DFT results

LuGaAl2S6 [R3m]
functional: DFT-r2SCAN
lowest ω_opt(Γ) (< 0 if imaginary): 20.54 cm-1
⟨ε∞⟩: 5.278
long-wavelength index of refraction (isotropic average): 2.297